| Crystal | Symmetry | Method | Result |
|---|---|---|---|
| tetragonal CoGeLa | P4/nmm, no. 129 | DFT (r2SCAN) | volume of the unit cell (6 atoms) 126.8 Å³ |
| L12 Pt3Sn | Pm-3m | DFT (r2SCAN) | volume of the conventional unit cell (Z = 1) 65.41 Å³ |
| trigonal CsF6SiTl | P312, no. 149 | DFT (r2SCAN) | unit-cell volume (9 atoms) 185.8 Å³ |
| orthorhombic CdP2 | Pna2_1, no. 33 | PET-OMAD-S (machine-learned potential) | volume of the unit cell (Z = 4) 274.0 Å³ |
| orthorhombic Ga5NiSiSr2 | Cmcm, no. 63 | DFT (r2SCAN) | cell volume (108 atoms) 2162 Å³ |
| orthorhombic B2FeW2 | Immm, no. 71 | DFT-PBE | unit cell volume 103.8 Å³; number of formula units Z 2; volume per atom 10.38 Å³ |
| Na2FBr | R-3m | DFT-PBE | unit cell volume (hexagonal axes) 242.6 Å³; number of atoms in the cell 12; volume per atom 20.22 Å³ |
| rhombohedral As7Ge4N | R3, no. 146 | r2SCAN+rVV10 | volume of the unit cell (hexagonal axes) 685.0 Å³; number of formula units Z 3; volume per atom 19.03 Å³ |
| monoclinic InO7VY2 | Cm, no. 8 | PET-OMat-S+D3(BJ) (machine-learned potential) | cell volume (Z = 2) 344.4 Å³ |
| orthorhombic AlLaMn | Imma, no. 74 | DFT-PBEsol | unit cell volume (Z = 4) 241.8 Å³ |
| monoclinic Ga5InN6 | Cm, no. 8 | GFN1-xTB (tight binding) | volume of the unit cell 326.0 Å³; number of formula units Z 2 |
| tetragonal Hg2PdZr | P4/mmm, no. 123 | DFT-PBEsol | volume of the unit cell (4 atoms) 77.09 Å³ |